First-principles data

r2SCAN+rVV10 shifted to the HSE06 gap gives K4Nd3TbSe8 [R-3m] a no(589 nm) of 2.52 and a refractive index for 589 nm light polarised parallel to the c-axis of 2.33.